First-principles data

| crystal | symmetry | theory | static dielectric constant used in AMSET | effective polar-mode energy E_po [meV] |
|---|---|---|---|---|
| α-GeTe | R3m | phonons at Γ and the response to a field (r²SCAN+rVV10) | 81.5 | 20 |